First-principles data

GAM run on tetragonal Ti2MoPt (P4/mmm) finished: calculated band gap = 0.0 eV
HSE12s run on hexagonal YAgAl (P-6m2), (11-20) surface, 6.9-Å-thick slab (remark: doubtful: the cells may differ in a second way, such as a distortion that only some of them made, so their differences needn't come from the stated change) finished: work function = 3.8 eV